Rb3AuGe4 in Pmmn, #59
functional: r2SCAN shifted to the HSE06 gap
long-wavelength refractive index: 3.00
ε_inf: 9.00
n(589 nm): 3.38
optical anisotropy Δn in the long-wavelength limit: 0.996
optical birefringence at 589 nm: 0.949
photon energy hν at the 1 per micron onset of direct absorption: 1.52 eV

In3VO6 in R-3, #148
functional: r2SCAN+U
pressure derivative of the highest mode frequency: 5.2 cm-1/GPa
mode Grüneisen parameter of the highest-frequency phonon: 1.38
minimum mode Grüneisen parameter γ_min (ω ≥ 50 cm-1): -0.1
K: 176 GPa

Y3Ag4AsS8 in R-3m, #166
functional: DFT-r2SCAN
elastic modulus c11: 131 GPa
elastic modulus c12: 56.2 GPa
elastic modulus c13: 50.7 GPa
elastic modulus c33: 83.6 GPa
elastic modulus c44: 6.3 GPa
elastic modulus c14: 2.5 GPa

beta-Ca3Al2N4, Al_Ca defect, site 4e at 0 0.1 0.25
functional: r2SCAN with HSE06 band edges
zero-phonon energy for hole capture at a centre of charge 0: 2.87 eV
Franck–Condon shift for hole capture at charge 0: 1.00 eV
mean phonon energy Eph for capture of a hole by the 0 charge state: 54 meV
lower-bound estimate of the Huang–Rhys parameter S for hole trapping in charge state 0: 18.6
classical activation barrier to radiationless hole capture at a centre of charge 0: 0.88 eV
free-to-bound emission peak (radiative hole capture, initial q = 0): 1.87 eV

Cr2Mo4O9 in P-3c1, #165
functional: DFT-HSE06
computed VBM–CBM gap: 1.7 eV

AlB5N6 in C2, #5, In_B defect (site 2 of 3), 1 in 20
functional: DFT-PBEsol
remark: doubtful: the cell isn't fully relaxed
substitution energy E_sub: 5.9 eV

ordered In0.5Ga0.5BN2 in I-42m, #121
functional: PET-OMat-S (machine-learned potential)
volume per atom: 9 Å3/atom

Sr6S5Se in C2/m, #12
functional: r2SCAN+rVV10
hole effective mass (harmonic mean over directions): 0.540 mₑ

Ca2CrNbO6 in I4/m, #87
functional: r2SCAN with spin–orbit coupling
local orbital moment on Cr for spin quantisation along the c axis: -0.028 μB
Cr orbital moment for magnetization along the a axis: -0.027 μB

PrPt5 in P6/mmm
functional: DFT-r2SCAN
DOS at the Fermi level: 0.66 per eV per atom

ordered SrSe0.75S0.25 in P4/mmm, #123, Cr_Sr defect, site 2h at 0.5 0.5 0.25
functional: r2SCAN+rVV10 with HSE06 band edges
number of unpaired electrons per defect of charge +1: 3
number of unpaired electrons per defect of charge 0: 4
number of unpaired electrons per defect of charge -1: 5

YPd3(110)/AgInS2(110) stack
functional: r2SCAN+rVV10
remark: this method failed a lab check: work of separation
ideal work of separation (W_sep): 2.10 J m-2

Ca2PtAl4Ge2 in I4/mmm, #139
functional: DFT-r2SCAN
L*: 75
CIELAB a*: -1
color parameter b*: -4
CIELAB chroma C*: 4

IrZn2 in Cmcm
functional: DFT-r2SCAN
remark: metallic, and in good metals electrons carry most of the heat
ratio of bulk modulus to shear modulus: 2.47
longitudinal sound velocity vL: 4.63 km/s
transverse acoustic velocity: 2.37 km/s
average speed of sound: 2.66 km/s
T_Debye: 332 K
lower limit of lattice thermal conductivity: 0.91 W m⁻¹ K⁻¹

GdIrZn4 in F-43m, #216
functional: DFT-HSE06
computed VBM–CBM gap: 1.0 eV

MnPt4CuGa2 in P4/mmm, #123
functional: DFT-r2SCAN
DOS at the Fermi level: 0.31 per eV per atom

Ta3B4 in Immm, at 300 K
functional: DFT-r2SCAN
remark: metallic, and in good metals electrons carry most of the heat; the lattice part leaves out scattering by electrons, so may be too high
Wiedemann–Franz estimate of κe at T = 300 K: 76 W m⁻¹ K⁻¹
phononic part of the thermal conductivity: 57 W m⁻¹ K⁻¹
lattice thermal conductivity κ_pure of isotopically pure material: 58 W m⁻¹ K⁻¹
lattice thermal conductivity κL for 100 nm grains: 24 W m⁻¹ K⁻¹
thermal diffusivity α (lattice only): 20 mm²/s
volumetric heat capacity at constant volume: 2.84 MJ/(m³ K)
heat-capacity-weighted anharmonic linewidth-to-frequency ratio in percent: 0.44

V6CoGa in Pm-3, (110) surface, ending in CoGa over 2 V
functional: DFT-r2SCAN
workfunction: 4.7 eV

Ra2YIrO6 in Fm-3m, #225
functional: DFT-HSE06
highest Ir on-site moment magnitude within atom-centered spheres: 0.93 μB
highest O on-site moment magnitude within atom-centered spheres: 0.10 μB

SrMn(CO3)2 in R-3, #148
functional: PBEsol, on the structure from r2SCAN+U, of the electrons alone, at long wavelengths
PBEsol refractive index: 1.794
PBEsol birefringence: 0.257

La3Pt2In3 in P-62m, #189
functional: DFT-PBEsol
volume per atom: 25 Å3/atom

ordered Hf0.5Zr0.5O2 in Pc, #7, Ga_Hf–Ga_Hf pair, an ordered alloy
functional: DFT-HSE06
remark: the host may rearrange around Ga_Hf–Ga_Hf(+1); a lower state of Ga_Hf–Ga_Hf(+1) may be missing
defect magnetic moment μ in the q = +1 state: 1 μB

PdCu4Au5 in P4/mmm, #123
functional: DFT-r2SCAN
unscreened plasma energy of the conduction electrons: 7.35 eV
minimum unscreened plasma energy over polarizations: 7.11 eV
localized surface plasmon resonance quality factor −ε1/ε2 at 633 nm: 1.1
solar absorptance of an opaque sample: 25 %
fraction of daylight transmitted by a 10-nm-thick film: 38 %
spectral extent of optical hyperbolicity: 0.00 eV

HfWO4 in Cmmm, #65
functional: MS2
remark: doubtful: it includes the strain energy of another functional's geometry
heat of formation: -2.6 eV atom⁻¹

ZnTe(110) on top of cubic CdS(110)
functional: r2SCAN+rVV10 with HSE06 band edges
band offset VBM(film) − VBM(substrate): 1.29 eV
band offset CBM(film) − CBM(substrate): 1.21 eV

beta-SeO2 in Pmc21, #26
functional: r2SCAN and r2SCAN+rVV10
ε_inf: 3.98
lattice contribution to the static dielectric constant: 6.07
RI: 2.00
linear birefringence: 0.316
below-gap reflectance: 0.111
clamped-ion polarisability: 4.97 Å³ per formula unit
experiment: SeO2 (P42/mbc): refractive index 1.76 (at 589 nm), size of the birefringence 0.03 (at 589 nm)

CuInCr4Se8 in F-43m
functional: r2SCAN+U and HSE06
vibrational frequency with the highest IR intensity: 265 1/cm
IIR of the strongest band: 1529 km/mol
ΣI_IR: 1872 km/mol
ωLO,max: 288 1/cm

TmZrGa4 in Imm2, #44, (103) face
functional: DFT-r2SCAN
remark: on the Tm side of (103), next to Ga, Tm and Zr
activation barrier Ea for N2(ads) dissociation calculated with the r2SCAN functional: 1.35 eV
N2 dissociation barrier starting from the gas-phase molecule at the r2SCAN level: 0.49 eV
adsorption energy ΔE_ads of N2 dissociated into neighboring fragments, calculated with r2SCAN: -1.36 eV
r2SCAN saddle-point energy for N2 dissociation: 0.49 eV

Zr2Ge2SbTe in P4mm, #99
functional: r2SCAN+rVV10
volume per atom: 21 Å3/atom

Ti2OF5 in I4/mmm, #139, (101) face, top layer a half layer of F, then Ti
functional: DFT-r2SCAN
μ_loc (topmost Ti atoms): 0.06 μB

MoTlOCl4 in C2, #5, -1.5% biaxial strain in the (100) plane
functional: rVV10
net magnetic moment μ: 0.1 μ_B/atom

ordered Mg0.25Zn0.75Te in P-43m, #215
functional: DFT-r2SCAN
a-axis lattice thermal conductivity at 300 K (r2SCAN, phonon BTE): 11.94 W m⁻¹ K⁻¹
lattice thermal conductivity along the b axis at 300 K (BTE, r2SCAN): 11.94 W m⁻¹ K⁻¹
lattice contribution to the c-axis thermal conductivity at 300 K from Boltzmann transport theory at the r2SCAN level: 11.94 W m⁻¹ K⁻¹
cutoff MFP giving half of the total lattice thermal conductivity at 300 K by the BTE with the r2SCAN meta-GGA: 290.5 nm
average LTC at 300 K excluding isotope scattering, from r2SCAN Boltzmann transport calculations: 12.32 W m⁻¹ K⁻¹
four-phonon scattering fraction for heat-carrying modes at 300 K from the Boltzmann transport equation with r2SCAN: 17.9 %